First-principles data

When triclinic Mn5O9F [P1, triclinic] is calculated with r²SCAN+U+rVV10, the bulk modulus is 75 GPa.
When Ag2HgGeTe2S2 [C2] is calculated with r²SCAN+rVV10, the bulk modulus is 41 GPa.